Computed values

| Formula | Symmetry | System | Method | Remark | Result |
|---|---|---|---|---|---|
| KTlSi | P-6m2, no. 187 | - | DFT (r2SCAN) | - | formation energy per atom 0.05 eV/atom |
| ScMnZn17 | R3m, no. 160 | - | DFT (r2SCAN) | - | scandium electric field gradient (Vzz) 0.68 ×10²¹ V/m²; asymmetry parameter of the electric field gradient at Sc 0.00; unsigned quadrupole coupling constant (QCC) of Sc 3.63 MHz; highest pure quadrupole resonance frequency of scandium 0.777 MHz; manganese electric field gradient (Vzz) 2.55 ×10²¹ V/m²; asymmetry parameter of the electric field gradient at Mn 0.00 |
| ordered Sr2Cd0.5Hg0.5As2 | Cm, no. 8 | +1% biaxial (001) strain at constant perpendicular cell length | DFT-PBEsol | without LO-TO splitting | highest-frequency Γ mode without LO–TO splitting 174 cm-1 |
| SnSiO3 | P2/c, no. 13 | (001) slab, outermost layer half a plane of O, subsurface O, O and Sn2O, from the bulk band edges | hybrid DFT (HSE06) | - | surface ionization potential (IP) 6.13 eV |
| Pd3S | I-4, no. 82 | - | DFT (r2SCAN) | - | unscreened intraband plasma energy 1.67 eV; minimum principal-axis bare plasma energy ħω_p,min 1.60 eV; lowest plasmon energy 17.18 eV; −ε′/ε″ (633 nm) 0.06; solar absorptance αs (opaque) 43 %; daylight transmission at 10 nm thickness 26 % |
| Ag3CuAl2 | P4mm, no. 99 | (110) slab, d_slab = 10.7 Å | GAM | - | density of electronic states g(E) within roughly 0.2 eV on either side of the Fermi level 0.310 states/eV per atom |
| MgYAu2Ga2 | P-3m1 | - | PET-OMat-S (machine-learned potential) | - | bulk modulus K 81 GPa |
| Zn2GeS4 | I-4 | wavelength: 580, thickness: 500, diameter: 5, bias: 0, gap: HSE06, bands: semilocal | AMSET (on r²SCAN's bands) | - | photodiode electron mobility μn 160.5 cm2/V·s; hole drift mobility in the photodiode 24.2 cm2/V·s |
| CaCdS2 | P3m1, no. 156 | - | DFT (r2SCAN) | - | atomic volume 24.7 Å³/atom |
| TiNbZn4 | F-43m, no. 216 | neutral Ti on the Nb site (Ti_Nb), 24 atoms per supercell, pure elements as reference | MS2 | doubtful: it includes the strain energy of another functional's geometry | energy of formation -0.18 eV |
| Ca3ZnAl3Si2 | P-62m | - | DFT (r2SCAN) | - | dNN(Al–Si) 2.69 Å; dNN(Zn–Al) 2.77 Å; dNN(Ca–Zn) 2.92 Å |
| Na3PaF8 (001) (I4/mmm)/BiVO4 (010) (C2/c) interface | - | - | r²SCAN+rVV10 with HSE06 band edges | - | band offset VBM(Na3PaF8) − VBM(BiVO4) 0.928 eV; band offset CBM(Na3PaF8) − CBM(BiVO4) 4.10 eV |
| Sc3AuN | Pm-3m, no. 221 | - | DFT (r2SCAN) | - | scandium electric field gradient (Vzz) -6.88 ×10²¹ V/m²; asymmetry parameter of the electric field gradient at Sc 0.00; unsigned quadrupole coupling constant (QCC) of Sc 36.6 MHz; highest pure quadrupole resonance frequency of scandium 7.84 MHz; gold electric field gradient (Vzz) 0.00 ×10²¹ V/m²; nitrogen electric field gradient (Vzz) 0.00 ×10²¹ V/m² |
| magnetoplumbite-type SrGa12O19 | - | - | DFT (r2SCAN) | - | distance to the convex hull 0.0 meV/atom; energy of cohesion 4.98 eV/atom; mass per unit volume 6.15 g/cm³ |
| Cs2PaBr5F | I4mm, no. 107 | - | r²SCAN+rVV10 | - | magnetisation μ0M 0.036 T |
| CoSI | C2/m, no. 12 | - | r²SCAN+rVV10 | - | lattice parameter along the a axis 12.83 Å; lattice parameter b 3.496 Å; c-axis length 6.154 Å; mass per unit volume 5.535 g/cm³; average nearest-neighbor distance 2.333 Å; conventional unit cell angle β 108.6 ° |
| Rb3GaP2 | Ibam, no. 72 | - | hybrid DFT (HSE06) | - | theoretical bandgap energy 1.29 eV |
| GdC2 | I4/mmm, no. 139 | - | DFT (r2SCAN) | - | binding energy per atom relative to free atoms 6.72 eV/atom |
| HfPt2Ni | I4/mmm, no. 139 | - | DFT (r2SCAN) | - | density of electronic states g(E) within roughly 0.2 eV on either side of the Fermi level 0.516 states/eV per atom; avg. Fermi velocity vF 3.748 10⁵ m/s; ħω_p (directional average) 4.127 eV; ab-plane unscreened plasma frequency 3.991 eV; intraband plasma frequency ωp (E ∥ c) 4.387 eV; (ρλ)_avg over directions 15.09 10⁻¹⁶ Ω m² |
| BaP2O6 | P2_1/c, no. 14 | (001) slab, outermost layer O, subsurface P | DFT (r2SCAN) | - | ESS − EV (filled surface states) 0.58 eV; isotropic part of the surface stress tensor (positive for tension) 1.0 N/m |
| CaMgAgY | F-43m, no. 216 | under uniaxial strain of +1.2% in the [110] direction | rMS-RPBEl | - | atomic volume 27.4 Å³/atom |
| C5H11Cl2O3V | P-1, no. 2 | - | r²SCAN+rVV10 | - | dNN(H–C) 1.09 Å; dNN(C–O) 1.43 Å; dNN(V–O) 1.57 Å; dNN(V–Cl) 2.25 Å |
| MnPd2Ga | P4/mmm, no. 123 | neutral Ga monovacancy (V_Ga), 32 atoms per supercell, pure elements as reference | MACE-MPA-0 (machine-learned potential) | - | energy of formation 1.73 eV |
| R-3c Al2O3(0001) on Cmm2 V2MoO8(010) | - | - | r²SCAN+rVV10 with HSE06 band edges | - | band offset VBM(Al2O3) − VBM(V2MoO8) 0.66 eV; band offset CBM(Al2O3) − CBM(V2MoO8) 6.91 eV |